DFT results

BeCu2GeSeS3 in Cm, no. 8 was studied in r²SCAN+rVV10, where its energy of formation equals -0.60 eV/atom.
Within r2SCAN, SrPdIn in P-62m, no. 189 is found to have an energy of formation of -0.69 eV/atom.